DFT results

| Formula | Space group | Case | Method | Remark | Result |
|---|---|---|---|---|---|
| CuPt-ordered GaAlAs2 | R3m | As on Al's site, in the growth that favours it most | r2SCAN with HSE06 band edges | - | ΔE_f(q = +2) with the Fermi energy at the VBM 0.22 eV; ΔE_f(q = +1) with the Fermi energy at the VBM 0.76 eV; ΔE_f(q = 0) with the Fermi energy at the VBM 1.73 eV; ΔE_f(q = -1) with the Fermi energy at the VBM 3.63 eV; ΔE_f(q = -2) with the Fermi energy at the VBM 5.69 eV |
| La3Y2ScTe6 | C2/m, no. 12 | - | r2SCAN+rVV10 | metallic, and in good metals electrons carry most of the heat | B/G ratio 2.55; longitudinal wave velocity 3.93 km/s; sound velocity v_T (shear mode) 1.99 km/s; average elastic wave velocity v_m 2.23 km/s; characteristic Debye temperature Θ 213 K; κ_min 0.45 W/(m K) |
| Hf2W3Re2 | I4/mmm, no. 139 | - | r2SCAN | - | magnetization M 0.0 μB per atom |
| Hf2Pd2AlSb | I-42d, no. 122 | - | r2SCAN | - | highest polar longitudinal optical phonon frequency 283 1/cm |
| Tm5Te8(31-1) surface | C2/m, no. 12 | - | r2SCAN+rVV10 | - | E_vac − E_F 5.6 eV |
| CsCuS4 | P212121, no. 19 | - | r2SCAN+rVV10 | - | n-type DOS effective mass 9.8 m₀; effective density of states at the conduction band edge at 300 K 7.7e+20 cm⁻³; energy distance from the lowest conduction band to the next 0.00 eV; m_h 6.1 m₀; hole density-of-states effective mass 11 m₀; effective density of states in the valence band at 300 K 9.4e+20 cm⁻³ |
| NaLi2AsO4 | Pmn21, no. 31 | conduction-band electrons | HSE06+SOC | - | thermopower S with 1e+18 carriers/cm³ at 600 K -498 μV/K; thermopower S with 1e+19 carriers/cm³ at 600 K -302 μV/K; thermopower S with 1e+20 carriers/cm³ at 600 K -127 μV/K |
| spinel Y2MgS4 | - | - | r2SCAN+rVV10 | - | volume per atom 24 A^3/atom |
| ordered CuGa0.5Al0.5O5As | P21, no. 4 | - | r2SCAN | - | volume per atom 13 A^3/atom |
| AgRu2(P2O7)2 | P-1, no. 2 | - | r2SCAN | - | bulk modulus B 76 GPa |
| C13H13ClN2OS | P-1, no. 2 | - | r2SCAN+rVV10 | - | distance between the nearest hydrogen and nitrogen atoms 1.02 Å; distance between the nearest carbon and hydrogen atoms 1.08 Å; distance between the nearest carbon and oxygen atoms 1.24 Å; distance between the nearest carbon and nitrogen atoms 1.33 Å; shortest C–C distance 1.37 Å; distance between the nearest carbon and sulfur atoms 1.68 Å |
| ZrNbGa | I4/mmm | (100) surface, 3.8 Å film | PBEsol | - | average DOS within approximately ±0.2 eV of the Fermi level 1.500 states/eV per atom |